Computed values

With GGA-PBEsol, we obtain for Cu3O4 (I41/amd) a unit cell volume (Z = 4) of 285.9 Å³. Calculations on ordered Ga<sub>0.5</sub>Al<sub>0.5</sub> (Cmcm) with r²SCAN yield a unit cell volume (8 atoms) of 133.9 Å³ and a volume per atom of 16.74 Å³.